formula	space group	system	method	result
γ-SeO₂(0 1 0)	-	top layer a half layer of O, then Se (out of SeO), O (out of SeO), O, a half layer of O and Se	r2SCAN+rVV10	filled surface states above valence top 0.43 eV; empty surface states below conduction bottom 0.64 eV; tensile surface stress averaged over directions 0.2 N/m
C₆H₁₂Ga₄O₁₈P₆(0 1 0)	P1̄	top layer Ga, then O	r2SCAN+rVV10	filled surface states above valence top 0.62 eV; empty surface states below conduction bottom 0.56 eV; tensile surface stress averaged over directions 0.2 N/m
Al1 Cr1 F6(0001)	R3̄	top layer a half layer of Cr, then 3 F	r2SCAN+U	filled surface states above valence top 0.99 eV; empty surface states below conduction bottom 0.24 eV; tensile surface stress averaged over directions 1.0 N/m
GdAlO₃ perovskite(1 0 0)	Pnma	top layer 2 O, then Gd, Al₂O₂, Gd, 2 O, 2 O, Gd and Al₂O	r2SCAN	filled surface states above valence top 0.49 eV; empty surface states below conduction bottom 0.41 eV; tensile surface stress averaged over directions 1.8 N/m
C₈H₈Cu₂N₈(0 1 1)	P2₁/c	top layer N, then N₂H	r2SCAN+rVV10	filled surface states above valence top 0.29 eV; tensile surface stress averaged over directions -0.2 N/m
Ni9 O10(1 1̄ 1)	P1̄	top layer O, then Ni, O, Ni, O and Ni	r2SCAN+U	filled surface states above valence top 0.20 eV; tensile surface stress averaged over directions 1.8 N/m
Ga4 Mg1 O7(3 1 1̄)	C2/c	top layer 2 O, then Ga₂O	r2SCAN	filled surface states above valence top 0.52 eV; tensile surface stress averaged over directions 0.6 N/m
Ca4 O5 Sr1(0 1 0)	C2/m	top layer Ca4 O5 Sr1, then Ca4 O5 Sr1	r2SCAN	filled surface states above valence top 0.60 eV; empty surface states below conduction bottom 0.90 eV; tensile surface stress averaged over directions 0.8 N/m
La2 Nb1 O5(1 0 1)	I4/m	top layer O, then La	r2SCAN	filled surface states above valence top 0.90 eV; tensile surface stress averaged over directions 1.9 N/m
Ba1 F7 Nb1(1 0 1̄)	P2₁/m	top layer F, then 2 F, F, Nb, Ba and 2 F	r2SCAN	filled surface states above valence top 0.52 eV; tensile surface stress averaged over directions 0.5 N/m